Computed values

Calculations on BaIn2Sn3 in C2/m with r2SCAN meta-GGA yield a Fermi-level DOS projected onto Ba 5d orbitals (per eV per Ba atom) of 0.32, a Fermi-level DOS projected onto In 5s orbitals (per eV per In atom) of 0.10, a Fermi-level DOS projected onto In 5p orbitals (per eV per In atom) of 0.27, a Fermi-level DOS projected onto Sn 5s orbitals (per eV per Sn atom) of 0.068 and a Fermi-level DOS projected onto Sn 5p orbitals (per eV per Sn atom) of 0.36.
Calculations on a self-trapped hole in Rb3Ac2BiS6 in C2/m with r²SCAN+rVV10 yield a trapping energy of 0.32 eV, an energy level above the valence band maximum of 0.73 eV and a strain energy of the distorted lattice of 0.41 eV.
With r2SCAN meta-GGA, we obtain for CaZn7O8 in P3m1 a cell volume per atom of 12.5 Å³ per atom.
With GGA-PBEsol, we obtain for Zn2PbO4 in Fd-3m a cell volume per atom of 12.2 Å³ per atom.